Q: What does PBEsol give for AIS (AgInS2) [Fdd2]?
A: The unit-cell volume (32 atoms) is 763.2 Å³ and the volume per atom is 23.85 Å³.